CoCuP (#129) | r2SCAN | unscreened Drude plasma energy 4.38 eV | lowest principal unscreened plasma frequency 3.56 eV | lowest plasmon frequency 19.89 eV | plasmonic figure of merit −ε′/ε″ at 633 nm 0.20 | percentage of solar radiation absorbed by an opaque slab 47 % | light transmittance τ_v of a 10 nm layer 34 %
SrTeO3·H2O (#14), conduction-band electrons | HSE06 with spin–orbit coupling | 300 K Seebeck coefficient when doped to 1e+18 carriers per cubic centimeter -581 μV/K | 300 K Seebeck coefficient when doped to 1e+19 carriers per cubic centimeter -384 μV/K | 300 K Seebeck coefficient when doped to 1e+20 carriers per cubic centimeter -198 μV/K | 300 K Seebeck coefficient when doped to 1e+21 carriers per cubic centimeter -73 μV/K
TiRe3 (#71) | PBEsol+DMFT at 600 K with a fixed double counting | magnetic-ion contribution to the states at the poorer edge of the DMFT gap (0 if there is no gap or a wide band sets it) 0.00 %
LaRhIrSi2 (#119) | r2SCAN | shear modulus 96.4 GPa | Young's modulus of elasticity 236 GPa | Poisson's ratio 0.22 | D_calc 9.23 g/cm3 | hydrostatic bulk modulus 137 GPa | universal anisotropy factor A_U 0.54
TaPd (#129) | r2SCAN | √⟨u_c²⟩ of Ta at 298 K 0.061 Å | √⟨u_⊥c²⟩ of Ta at 298 K 0.059 Å | √⟨u_c²⟩ of Pd at 298 K 0.065 Å | √⟨u_⊥c²⟩ of Pd at 298 K 0.075 Å
SrCaZnAs2 (#36) | r2SCAN with spin–orbit coupling (remark: The undoped crystal's own electrons and holes change the coefficient by 10 μV/K or more up to 10¹⁸ per cm³ at 900 K, and the second set's often at heavier doping and lower temperature too. Those values hang on the gap, and on giving electrons and holes the same relaxation time. r2SCAN usually makes a gap too narrow. HSE06 gives these bands a gap of 1.24 eV) | intrinsic carrier concentration at 600 K 2.2e+15 cm^-3 | intrinsic carrier concentration at 900 K 1.1e+17 cm^-3
OsAl2 (I4/mmm), electrons | HSE06 with spin–orbit coupling | maximum power factor per unit relaxation time (PF/τ) for Seebeck magnitudes ≥ 100 μV/K at 300 K 27 ×10¹⁰ W/(m K² s)
C2H2BrN3Zn (#14), conduction-band electrons | r2SCAN with spin–orbit coupling | 900 K Seebeck coefficient when doped to 1e+18 carriers per cubic centimeter -778 μV/K | 900 K Seebeck coefficient when doped to 1e+19 carriers per cubic centimeter -580 μV/K | 900 K Seebeck coefficient when doped to 1e+20 carriers per cubic centimeter -381 μV/K | 900 K Seebeck coefficient when doped to 1e+21 carriers per cubic centimeter -180 μV/K